{"formula": "CuB4O7", "sg": "Cmcm", "xc": "r2SCAN", "electric field gradient V_zz at Cu [×10²¹ V/m²]": -15.6, "quadrupole asymmetry parameter for copper": 0.04, "absolute value of the nuclear quadrupole coupling constant of copper [MHz]": 83.2, "highest Cu NQR frequency [MHz]": 41.6}
{"formula": "trigonal LiCaZnF6", "sg": "P312, No. 149", "xc": "PBEsol", "G_VRH [GPa]": 24.21, "Young's modulus (Voigt–Reuss–Hill average) [GPa]": 64.48, "second-order elastic constant C11 [GPa]": 91.95, "second-order elastic constant C12 [GPa]": 50.46, "second-order elastic constant C13 [GPa]": 50.53, "second-order elastic constant C33 [GPa]": 87.90}
{"formula": "Sr3Ti2MoO9", "sg": "C2/m", "xc": "r2SCAN+U and PBEsol+U", "position of the strongest infrared absorption band [cm⁻¹]": 283, "band strength A of the most intense IR absorption [km/mol]": 3827, "summed IR intensity ΣI_IR [km/mol]": 27788, "highest longitudinal-optic (LO) polar mode frequency [cm⁻¹]": 817}
{"formula": "triclinic diphosphorus tetrabromide (P2Br4)", "sg": "P-1, No. 2", "case": "(010) slab", "xc": "r2SCAN+D4", "VBM depth below vacuum [eV]": 5.87}
{"formula": "trigonal AgScPt2Ga2", "sg": "P-3m1, No. 164", "xc": "PET-MAD-S 1.6 (machine-learned potential)", "atomic volume [Å^3/atom]": 16.3}
{"formula": "orthorhombic Na2PtO2 (001)/cubic CaO (100) interface", "xc": "r2SCAN+rVV10 with HSE06 band edges", "VBO (Na2PtO2 − CaO) [eV]": 0.97, "CBO (Na2PtO2 − CaO) [eV]": -1.15}
{"formula": "Nb2Co5ZnB2", "sg": "P4/mbm", "xc": "r2SCAN", "maximum spin moment within an atomic sphere [μB]": 1.01, "energy by which the best altermagnetic configuration is favored over the best non-altermagnetic one [meV per magnetic atom]": -15}
{"formula": "Tl3RuBr7", "sg": "P1", "xc": "r2SCAN+rVV10", "electron occupation of the 6s subshell per thallium atom": 1.9, "Tl 6s-band center vs. VBM (occupied states) [eV]": -4.07, "electron occupation of the 6p subshell per thallium atom": 0.8, "electron occupation of the 4d subshell per ruthenium atom": 6.5, "Ru 4d-band center vs. VBM (occupied states) [eV]": -3.06, "electron occupation of the 4p subshell per bromine atom": 5.3}
{"formula": "Ca6MgZn2", "sg": "Immm", "xc": "r2SCAN", "Zn–Zn nearest-neighbor distance [Å]": 2.54, "d_NN(Ca–Zn) [Å]": 3.09, "d_NN(Ca–Mg) [Å]": 3.44}
{"formula": "tetragonal NaLa5Se8", "sg": "I-4, No. 82", "xc": "r2SCAN+rVV10", "⟨V_Bader⟩(Na) [Å^3]": 9.7, "⟨V_Bader⟩(La) [Å^3]": 21.3, "⟨V_Bader⟩(Se) [Å^3]": 31.8}
{"formula": "rhombohedral Tl4La3YS8", "sg": "R-3m, No. 166", "xc": "r2SCAN+rVV10", "distance to the convex hull [meV/atom]": 17, "cohesive energy of the solid [eV/atom]": 4.92, "volumetric mass density [g cm⁻³]": 5.84, "heat of formation with spin-orbit effects included [eV/atom]": -1.690}
{"formula": "hexagonal SrRh2Sn", "sg": "P63/mmc, No. 194", "xc": "r2SCAN", "electric field gradient V_zz at Sn [×10²¹ V/m²]": 17.7, "quadrupole asymmetry parameter for tin": 0.00}